We ran r2SCAN on Mn in Im-3m and found that its unit cell volume is 29.84 Å³ and its number of atoms in the cell is 2.

When Ga4Se3S in P3m1 is calculated with vdW-DF-cx, the conventional cell volume is 190.5 Å³, the number of formula units Z is 1 and the volume per atom is 23.81 Å³.